Simulation summary

Cd2ZnSe3 [Imm2]; r2SCAN+rVV10; gravimetric heat capacity (T = 300 K) 0.273 J g⁻¹ K⁻¹